First-principles data

| formula | space group | method | average Bader charge of Ca [e] | average Bader charge of Mg [e] | average Bader charge of Ga [e] |
|---|---|---|---|---|---|
| Ca3MgGa | Cmcm, orthorhombic | r2SCAN | 1.17 | -1.16 | -2.34 |